1. As1 Bi2 Hg4 K1 (No. 123): WC density of electronic states g(E) within roughly 0.4 eV on either side of the Fermi level 0.399 states/eV per atom
2. PbCl2-type YbH2: DFT (r2SCAN) electron effective mass m* 0.76 mₑ
3. Ba2 O5 Y2 (No. 123): r2SCAN + spin-orbit coupling r2SCAN+SOC band gap 2.54 eV
4. Ba3 O1 Si1 (No. 74): r2SCAN + spin-orbit coupling (remark: The undoped crystal's own electrons and holes change the coefficient by 10 μV/K or more up to 10¹⁸ per cm³ at 300 K, up to 10¹⁹ at 600 K and up to 10²⁰ at 900 K, and the second set's often at heavier doping and lower temperature too. Those values hang on the gap, and on giving electrons and holes the same relaxation time. r2SCAN usually makes a gap too narrow. HSE06 gives these bands a gap of 0.34 eV) undoped thermopower at 300 K with ∇T along a -11 μV K⁻¹, undoped thermopower at 600 K with ∇T along a -41 μV K⁻¹, undoped thermopower at 900 K with ∇T along a -52 μV K⁻¹, undoped b-axis Seebeck coefficient at 300 K -308 μV K⁻¹, undoped b-axis Seebeck coefficient at 600 K -93 μV K⁻¹, undoped b-axis Seebeck coefficient at 900 K -22 μV K⁻¹